{"compound": "YGaIrO6", "space_group": "No. 163", "system": "at 600 K", "method": "DFT-r2SCAN", "ω at 50% κph accumulation (100 nm grains) [1/cm]": 69, "ω at 90% κph accumulation (100 nm grains) [1/cm]": 171}
{"compound": "CaZnGe2O6", "space_group": "No. 15", "system": "at 300 K", "method": "DFT-r2SCAN", "ω at 50% κph accumulation (100 nm grains) [1/cm]": 73, "ω at 90% κph accumulation (100 nm grains) [1/cm]": 202}
{"compound": "Cu2HgSnTeS3", "space_group": "Cm", "system": "at 300 K", "method": "DFT-r2SCAN", "ω at 50% κph accumulation (100 nm grains) [1/cm]": 35, "ω at 90% κph accumulation (100 nm grains) [1/cm]": 94}
{"compound": "Ba3Sn2", "space_group": "No. 96", "system": "at 300 K", "method": "DFT-r2SCAN", "ω at 50% κph accumulation (100 nm grains) [1/cm]": 29, "ω at 90% κph accumulation (100 nm grains) [1/cm]": 68}
{"compound": "Y4AgBiS8", "space_group": "No. 160", "system": "at 300 K", "method": "r2SCAN+rVV10", "ω at 50% κph accumulation (100 nm grains) [1/cm]": 35, "ω at 90% κph accumulation (100 nm grains) [1/cm]": 148}
{"compound": "PdVF6", "space_group": "P-1", "system": "at 600 K", "method": "r2SCAN+U", "ω at 50% κph accumulation (100 nm grains) [1/cm]": 55, "ω at 90% κph accumulation (100 nm grains) [1/cm]": 162}
{"compound": "NaY3SiS7", "space_group": "P63", "system": "at 600 K", "method": "DFT-r2SCAN", "ω at 50% κph accumulation (100 nm grains) [1/cm]": 53, "ω at 90% κph accumulation (100 nm grains) [1/cm]": 153}
{"compound": "CaPtGeO6", "space_group": "No. 163", "system": "at 600 K", "method": "DFT-r2SCAN", "ω at 50% κph accumulation (100 nm grains) [1/cm]": 89, "ω at 90% κph accumulation (100 nm grains) [1/cm]": 154}
{"compound": "RbYbO2", "space_group": "No. 166", "system": "at 600 K", "method": "DFT-r2SCAN", "ω at 50% κph accumulation (100 nm grains) [1/cm]": 90, "ω at 90% κph accumulation (100 nm grains) [1/cm]": 166}
{"compound": "CaLa2Se4", "space_group": "No. 122", "system": "at 300 K", "method": "r2SCAN+rVV10", "ω at 50% κph accumulation (100 nm grains) [1/cm]": 51, "ω at 90% κph accumulation (100 nm grains) [1/cm]": 137}
{"compound": "vacancy-ordered double perovskite Cs2SnCl6", "space_group": "Fm-3m", "system": "at 300 K", "method": "r2SCAN+rVV10", "ω at 50% κph accumulation (100 nm grains) [1/cm]": 33, "ω at 90% κph accumulation (100 nm grains) [1/cm]": 67}
{"compound": "Hf2ZrNi4Sb4", "space_group": "No. 121", "system": "at 300 K", "method": "DFT-r2SCAN", "ω at 50% κph accumulation (100 nm grains) [1/cm]": 67, "ω at 90% κph accumulation (100 nm grains) [1/cm]": 160}